r2SCAN meta-GGA gives Sc2FeIn (P4/mmm) a crystal density of 5.56 g/cm³.